crystal & space group & method & remark & strongest Raman line above 50 cm⁻¹ [cm⁻¹] \\
\hline
GaSiO$_{3}$ & P$\bar{3}$1m & r2SCAN & with a line 77% as strong at 629 cm⁻¹ & 517 \\